| Compound | Symmetry | Functional | Result |
|---|---|---|---|
| CsIrS2 | P-3m1 | LDA | single-crystal elastic constant C33 147.3 GPa; single-crystal elastic constant C44 38.27 GPa; Poisson's ratio (Voigt–Reuss–Hill average) 0.281; longitudinal wave velocity of the polycrystalline aggregate 4.479 km s⁻¹; transverse sound velocity v_t of the polycrystalline aggregate 2.473 km s⁻¹; Debye temperature from elastic wave velocities 295.2 K |
| V4Co2AlB12 | Immm | r2SCAN | bulk elastic modulus 286 GPa |